Simulation summary

compound & symmetry & method & mean Bader basin volume (Cr) [Å³] & mean Bader basin volume (Ni) [Å³] & mean Bader basin volume (Rh) [Å³] \\
\hline
triclinic Rh2Ni5Cr2 & P-1 & r2SCAN meta-GGA & 10.0 & 11.3 & 15.1 \\